Computed values

Within r²SCAN, Ga7 Pd2 Sc3 [No. 65] is found to have an energy above hull of 81 meV/atom, a cohesive energy of 3.97 eV/atom, a states at Fermi level of 0.41 per eV per atom, an unenhanced Sommerfeld coefficient of 11.5 mJ/(mol K²) and a density of 6.55 g/cm³. Hf3 N6 Sc1 Zr2 [No. 12] was studied in r²SCAN, where its energy above hull equals 31 meV/atom, its cohesive energy equals 7.25 eV/atom, its states at Fermi level equals 0.28 per eV per atom, its unenhanced Sommerfeld coefficient equals 7.8 mJ/(mol K²), its density equals 10 g/cm³ and its formation energy with spin-orbit coupling equals -1.983 eV/atom.